DFT results

Crystal  Symmetry  Method  Result
Al6 Ca1 Cu4  P-6m2, #187  r²SCAN  states at the Fermi level per eV per atom of its element (Ca 3d) 0.29; states at the Fermi level per eV per atom of its element (Cu 3d) 0.059; states at the Fermi level per eV per atom of its element (Al 3p) 0.26
In3 Pd1 Rh2  P-3m1, #164  r²SCAN  states at the Fermi level per eV per atom of its element (Rh 4d) 0.70; states at the Fermi level per eV per atom of its element (Pd 4d) 0.28; states at the Fermi level per eV per atom of its element (In 5s) 0.032; states at the Fermi level per eV per atom of its element (In 5p) 0.26
B1 Cu1 Hf1  Cmcm, #63  r²SCAN  states at the Fermi level per eV per atom of its element (Hf 5d) 0.46; states at the Fermi level per eV per atom of its element (Cu 3d) 0.065; states at the Fermi level per eV per atom of its element (B 2p) 0.075
Cu2 In1 Sr2  Cmmm, #65  r²SCAN  states at the Fermi level per eV per atom of its element (Sr 4d) 0.58; states at the Fermi level per eV per atom of its element (Cu 3d) 0.066; states at the Fermi level per eV per atom of its element (In 5s) 0.039; states at the Fermi level per eV per atom of its element (In 5p) 1.04
As1 Fe2 Ni8  C2/m, #12  r²SCAN  states at the Fermi level per eV per atom of its element (Fe 3d) 0.57; states at the Fermi level per eV per atom of its element (Ni 3d) 0.72; states at the Fermi level per eV per atom of its element (As 4s) 0.065; states at the Fermi level per eV per atom of its element (As 4p) 0.33
Ca1 La2 S4 Y1  P2/m, #10  r²SCAN  states at the Fermi level per eV per atom of its element (Ca 3d) 0.20; states at the Fermi level per eV per atom of its element (La 5d) 0.91; states at the Fermi level per eV per atom of its element (La 4f) 0.18; states at the Fermi level per eV per atom of its element (Y 4d) 0.58; states at the Fermi level per eV per atom of its element (S 3p) 0.065
Ga3 Ir1 Ni1 Rh1 Ti3  P-6, #174  r²SCAN  states at the Fermi level per eV per atom of its element (Ti 3d) 0.30; states at the Fermi level per eV per atom of its element (Ni 3d) 0.24; states at the Fermi level per eV per atom of its element (Rh 4d) 0.077; states at the Fermi level per eV per atom of its element (Ir 5d) 0.065; states at the Fermi level per eV per atom of its element (Ga 4s) 0.007; states at the Fermi level per eV per atom of its element (Ga 4p) 0.11
Au6 Mg2 Sc1  C2/c, #15  r²SCAN  states at the Fermi level per eV per atom of its element (Sc 3d) 0.73; states at the Fermi level per eV per atom of its element (Au 5d) 0.076
C1 Ge2 Sc2 V2  I4/mmm, #139  r²SCAN  states at the Fermi level per eV per atom of its element (Sc 3d) 0.87; states at the Fermi level per eV per atom of its element (V 3d) 0.62; states at the Fermi level per eV per atom of its element (Ge 4s) 0.005; states at the Fermi level per eV per atom of its element (Ge 4p) 0.11; states at the Fermi level per eV per atom of its element (C 2p) 0.038
Rh2 Sc1 Ti1  P4/mmm, #123  r²SCAN  states at the Fermi level per eV per atom of its element (Sc 3d) 0.39; states at the Fermi level per eV per atom of its element (Ti 3d) 1.53; states at the Fermi level per eV per atom of its element (Rh 4d) 0.68
Au1 Rh2 Ta1  Pmmn, #59  r²SCAN  states at the Fermi level per eV per atom of its element (Ta 5d) 0.58; states at the Fermi level per eV per atom of its element (Rh 4d) 0.52; states at the Fermi level per eV per atom of its element (Au 5d) 0.15
B4 Pu1 Tc1  Pbam, #55  r²SCAN  states at the Fermi level per eV per atom of its element (Pu 6d) 0.19; states at the Fermi level per eV per atom of its element (Pu 5f) 1.88; states at the Fermi level per eV per atom of its element (Tc 4d) 0.69; states at the Fermi level per eV per atom of its element (B 2p) 0.081
Zr3Ti3Ga2Si  P-62m  r²SCAN  states at the Fermi level per eV per atom of its element (Zr 4d) 0.98; states at the Fermi level per eV per atom of its element (Ti 3d) 1.21; states at the Fermi level per eV per atom of its element (Ga 4s) 0.014; states at the Fermi level per eV per atom of its element (Ga 4p) 0.20; states at the Fermi level per eV per atom of its element (Si 3p) 0.081
FeNi  Pnma  r²SCAN  states at the Fermi level per eV per atom of its element (Fe 3d) 0.73; states at the Fermi level per eV per atom of its element (Ni 3d) 0.53
Cr4 Ga1 S8  F-43m, #216  r²SCAN  states at the Fermi level per eV per atom of its element (Ga 4s) 0.003; states at the Fermi level per eV per atom of its element (Ga 4p) 0.004; states at the Fermi level per eV per atom of its element (Cr 3d) 0.88; states at the Fermi level per eV per atom of its element (S 3p) 0.68
Au1 Ba5 Pd1  C2/c, #15  r²SCAN  states at the Fermi level per eV per atom of its element (Ba 5d) 0.54; states at the Fermi level per eV per atom of its element (Pd 4d) 0.039; states at the Fermi level per eV per atom of its element (Au 5d) 0.020